First-principles data

Calculations on Fe3Ni8 in C2/m with r2SCAN with spin–orbit coupling yield a total spin magnetisation (μ₀M_spin) of 1.40 T. With r2SCAN with spin–orbit coupling, we obtain for FeNi6Pt2 in C2/m a total spin magnetisation (μ₀M_spin) of 0.88 T.